{"formula": "Y₃SiBi₂", "sg": "Cmcm, #63", "xc": "r²SCAN", "unit-cell volume [Å³]": 680.9, "number of formula units Z": 4}
{"formula": "CsRbTiSe₂S", "sg": "C2/m, #12", "xc": "r2SCAN+rVV10", "unit cell volume (Z = 4) [Å³]": 827.3, "volume per atom [Å³]": 34.47}
{"formula": "zinc-blende ZnS", "sg": "F-43m", "xc": "PET-MAD-S 1.6 (machine-learned potential)", "unit cell volume [Å³]": 156.6, "number of atoms in the cell": 8}
{"formula": "Zn₃CdTe₄", "sg": "Amm2, #38", "xc": "PBEsol", "volume of the conventional unit cell [Å³]": 496.3, "number of formula units Z": 2}
{"formula": "Ni5CuAl6", "sg": "Cmmm", "xc": "PBEsol", "unit cell volume (24 atoms) [Å³]": 285.7}
{"formula": "Hf₂Ag", "sg": "I4/mmm, #139", "xc": "optB88-vdW", "conventional cell volume (Z = 2) [Å³]": 124.3}
{"formula": "AgSnSeI", "sg": "P3m1, #156", "xc": "r²SCAN", "volume of the unit cell (4 atoms) [Å³]": 124.7}
{"formula": "GeSnO₂", "sg": "Pma2, #28", "xc": "rev-vdW-DF2", "volume of the unit cell [Å³]": 133.6, "number of formula units Z": 2, "volume per atom [Å³]": 16.70}
{"formula": "CuGePAs", "sg": "R3m, #160", "xc": "r²SCAN", "conventional cell volume (hexagonal axes, Z = 3) [Å³]": 238.7}
{"formula": "Co₃Pt₇", "sg": "C2/m, #12", "xc": "r²SCAN", "unit-cell volume [Å³]": 285.0, "number of atoms in the cell": 20, "volume per atom [Å³]": 14.25}
{"formula": "CoNi2Cu4", "sg": "R-3m", "xc": "r²SCAN", "unit cell volume (hexagonal axes, Z = 6) [Å³]": 464.1}
{"formula": "Ba2ZrTiO6", "sg": "P4/mmm", "xc": "r²SCAN", "unit-cell volume (10 atoms) [Å³]": 138.9}
{"formula": "Co₃RhS₈", "sg": "R3̄, #148", "xc": "r²SCAN", "volume of the conventional unit cell (hexagonal axes) [Å³]": 524.5, "number of formula units Z": 3}
{"formula": "CdMg₂Bi₂", "sg": "P3̄m1, #164", "xc": "PET-OMat-S (machine-learned potential)", "cell volume (Z = 1) [Å³]": 148.3}
{"formula": "BaCaTi₂O₆", "sg": "I4mm, #107", "xc": "HSE06", "unit cell volume [Å³]": 249.6, "number of formula units Z": 2}
{"formula": "BeCu₂Cl₄", "sg": "I4̄2m, #121", "xc": "r²SCAN", "unit cell volume (14 atoms) [Å³]": 280.8}
{"formula": "YIn₃Cu₄O₈", "sg": "R3̄m, #166", "xc": "PET-OMAD-S (machine-learned potential)", "cell volume (hexagonal axes, 48 atoms) [Å³]": 672.9}
{"formula": "LaPd₂Ga", "sg": "R3̄m, #166", "xc": "HSE06", "cell volume V (hexagonal axes, 12 atoms) [Å³]": 249.3}
{"formula": "Cs₂GeBr₂F₄", "sg": "I4/mmm, #139", "xc": "PBEsol", "volume of the unit cell (18 atoms) [Å³]": 437.6}
{"formula": "Mg5CdS6", "sg": "Cm", "xc": "CHGNet 0.3.0 (machine-learned potential)", "cell volume [Å³]": 567.0, "number of formula units Z": 2, "volume per atom [Å³]": 23.62}
{"formula": "In₂Al₂N₃As", "sg": "Cmm2, #35", "xc": "HSE12", "unit cell volume [Å³]": 243.2, "number of formula units Z": 2}
{"formula": "ordered W₀.₅Mo₀.₅N", "sg": "Pnnm, #58", "xc": "PET-OMAD-S (machine-learned potential)", "unit cell volume [Å³]": 78.98, "number of atoms in the cell": 8, "volume per atom [Å³]": 9.873}
{"formula": "InSiP", "sg": "R3m, #160", "xc": "PBEsol", "unit cell volume (hexagonal axes, Z = 6) [Å³]": 422.1}
{"formula": "Ca₂LaAuF₈", "sg": "I4/mmm, #139", "xc": "r²SCAN", "cell volume V (Z = 2) [Å³]": 355.2}